First-principles data

ordered AgGa2.5Al2.5 [C2/m] by r2SCAN → width of hyperbolic range 0.00 eV, mean interband ε2 from 800 to 2500 nm 100
Ca1 Cu5 In1 [R-3m] by r2SCAN → width of hyperbolic range 0.00 eV, mean interband ε2 from 800 to 2500 nm 56
Pd4 Sr2 Zn5 [Fmmm] by r2SCAN → width of hyperbolic range 0.00 eV, mean interband ε2 from 800 to 2500 nm 39
Ni2 Sc2 Ti1 [Immm] by r2SCAN → width of hyperbolic range 0.00 eV, mean interband ε2 from 800 to 2500 nm 46
As1 Pd2 Y5 [I4/mcm] by r2SCAN → width of hyperbolic range 0.00 eV, mean interband ε2 from 800 to 2500 nm 38
Ag2 Ga8 Rh1 [C2/m] by r2SCAN → width of hyperbolic range 0.00 eV, mean interband ε2 from 800 to 2500 nm 49
In3 Zn1 [Pnma] by r2SCAN → width of hyperbolic range 0.00 eV, mean interband ε2 from 800 to 2500 nm 86
Ga2 Ir1 La6 [Amm2] by r2SCAN → width of hyperbolic range 0.00 eV, mean interband ε2 from 800 to 2500 nm 50
B2 Rh3 Sc1 [P6/mmm] by r2SCAN → width of hyperbolic range 0.00 eV, mean interband ε2 from 800 to 2500 nm 26
Pt2 Si2 Y1 [Fmmm] by r2SCAN → width of hyperbolic range 0.00 eV, mean interband ε2 from 800 to 2500 nm 28
As3 Pt4 Sb1 Sr2 [P-4m2] by r2SCAN → width of hyperbolic range 0.00 eV, mean interband ε2 from 800 to 2500 nm 30
PtPb [P63/mmc] by r2SCAN → width of hyperbolic range 0.00 eV, mean interband ε2 from 800 to 2500 nm 32
Nb5 W1 [Cmmm] by r2SCAN → width of hyperbolic range 0.00 eV, mean interband ε2 from 800 to 2500 nm 19
Al2 Pd5 Zn1 [Pbam] by r2SCAN → width of hyperbolic range 0.00 eV, mean interband ε2 from 800 to 2500 nm 44
Al2 Sc1 Y2 [P4/mbm] by r2SCAN → width of hyperbolic range 0.00 eV, mean interband ε2 from 800 to 2500 nm 43
CaY2Sn9 [P4/mmm] by r2SCAN → width of hyperbolic range 0.00 eV, mean interband ε2 from 800 to 2500 nm 61
Sr2Ir5Ga4 [Fmmm] by r2SCAN → width of hyperbolic range 0.00 eV, mean interband ε2 from 800 to 2500 nm 43
B1 Ni2 Pd1 [Cmcm] by r2SCAN → width of hyperbolic range 0.00 eV, mean interband ε2 from 800 to 2500 nm 49
In5 Ru2 Y4 [P2/m] by r2SCAN → width of hyperbolic range 0.00 eV, mean interband ε2 from 800 to 2500 nm 46
Al9 Pd2 Sr3 [Immm] by r2SCAN → width of hyperbolic range 0.00 eV, mean interband ε2 from 800 to 2500 nm 39
Ga1 Zn1 [Cmcm] by r2SCAN → width of hyperbolic range 0.00 eV, mean interband ε2 from 800 to 2500 nm 72
Sr2Cu2Zn3 [C2/m] by r2SCAN → width of hyperbolic range 0.00 eV, mean interband ε2 from 800 to 2500 nm 35
Ba3 Bi7 Pd2 [Cmmm] by r2SCAN+rVV10 → width of hyperbolic range 0.00 eV, mean interband ε2 from 800 to 2500 nm 33
S4 Ta1 Zr1 [P2/m] by r2SCAN+rVV10 → width of hyperbolic range 0.82 eV, mean interband ε2 from 800 to 2500 nm 1.5
Hf6 Rh5 Zn1 [Immm] by r2SCAN → width of hyperbolic range 0.00 eV, mean interband ε2 from 800 to 2500 nm 44
Pt1 Ru1 Sc1 Y1 [P4mm] by r2SCAN → width of hyperbolic range 0.00 eV, mean interband ε2 from 800 to 2500 nm 54
CoRh3 [Imm2] by r2SCAN → width of hyperbolic range 0.00 eV, mean interband ε2 from 800 to 2500 nm 75
Au1 Pd1 Pt1 Sn1 [I-4m2] by r2SCAN → width of hyperbolic range 0.00 eV, mean interband ε2 from 800 to 2500 nm 20
Ga1 Rh1 Sc2 [P4/mmm] by r2SCAN → width of hyperbolic range 0.00 eV, mean interband ε2 from 800 to 2500 nm 25
Ca1 Zn4 [I4/mmm] by r2SCAN → width of hyperbolic range 0.00 eV, mean interband ε2 from 800 to 2500 nm 27